| formula | symmetry | method | result |
|---|---|---|---|
| cubic perovskite sodium niobate | - | SevenNet-l3i5 (machine-learned potential) | unit cell volume 64.44 Å³; number of formula units Z 1 |
| K$_{2}$MgCrCl$_{6}$ | #139 | r2SCAN+U+rVV10 | unit cell volume (Z = 2) 488.2 Å³; volume per atom 24.41 Å³ |
| Sb$_{4}$N$_{6}$O | #58 | SevenNet-0 (machine-learned potential) | unit cell volume (Z = 2) 480.3 Å³; volume per atom 21.83 Å³ |
| Pb2ScTaO6 | P4/mmm | DFT (PBE) | unit cell volume 137.9 Å³; number of formula units Z 1; volume per atom 13.79 Å³ |
| ordered Hf$_{0.75}$Zr$_{0.25}$Bi | #59 | r2SCAN+rVV10 | unit cell volume 410.6 Å³; number of atoms in the cell 16 |
| CuGeAs | F-43m | DFT (PBE) | unit cell volume (12 atoms) 220.9 Å³; volume per atom 18.40 Å³ |
| TiNb$_{6}$In | #200 | r2SCAN meta-GGA | unit cell volume 146.6 Å³; number of atoms in the cell 8; volume per atom 18.32 Å³ |
| RbPtO$_{6}$Cl | #149 | SevenNet-0 (machine-learned potential) | unit cell volume 138.4 Å³; number of atoms in the cell 9; volume per atom 15.38 Å³ |